DFT results

Q: What does r²SCAN+rVV10 with HSE06 band edges give for Cmcm Sr₂Ta₂O₇(010) deposited on R3̄m CuAlO₂(011̄2)?
A: The valence band lineup (Sr₂Ta₂O₇ measured from CuAlO₂) is -3.22 eV and the conduction band lineup (Sr₂Ta₂O₇ measured from CuAlO₂) is -2.36 eV.

Q: What does r²SCAN+rVV10 with HSE06 band edges give for R-3m Al4C3(0001) on P63/mmc SrAgP(0001)?
A: The valence band lineup (Al₄C₃ measured from SrAgP) is -2.21 eV and the conduction band lineup (Al₄C₃ measured from SrAgP) is -1.01 eV.

Q: What does r²SCAN+rVV10 with HSE06 band edges give for I4̄2m Cu₂CdGeTe₄(001) deposited on F4̄3m InP(110)?
A: The valence band lineup (Cu₂CdGeTe₄ measured from InP) is 0.803 eV and the conduction band lineup (Cu₂CdGeTe₄ measured from InP) is -0.0536 eV.

Task: estimate the r²SCAN+rVV10 with HSE06 band edges result for Pm-3m RbGeI3(110) on F-43m AlAs(110).
Answer: valence band lineup (RbGeI₃ measured from AlAs) -0.04 eV and conduction band lineup (RbGeI₃ measured from AlAs) -1.66 eV

Q: What does r²SCAN+rVV10 with HSE06 band edges give for I4̄2d AgGaS₂(110) deposited on P6₃/mmc Zr₂N₂S(0001)?
A: The valence band lineup (AgGaS₂ measured from Zr₂N₂S) is 0.09 eV and the conduction band lineup (AgGaS₂ measured from Zr₂N₂S) is 0.93 eV.

Q: What does r²SCAN+rVV10 with HSE06 band edges give for P-3m1 CaI2(0001) on R3m InSe(0001)?
A: The valence band lineup (CaI₂ measured from InSe) is -1.35 eV and the conduction band lineup (CaI₂ measured from InSe) is 1.80 eV.

Task: estimate the r²SCAN+rVV10 with HSE06 band edges result for Fm-3m Li2O(111) on R-3m NiBr2(0001).
Answer: valence band lineup (Li₂O measured from NiBr₂) 1.38 eV and conduction band lineup (Li₂O measured from NiBr₂) 4.76 eV

Q: What does r²SCAN+rVV10 with HSE06 band edges give for P63mc CdS(10-10) on C2/m As2Te3(100)?
A: The valence band lineup (CdS measured from As₂Te₃) is -1.19 eV and the conduction band lineup (CdS measured from As₂Te₃) is 0.34 eV.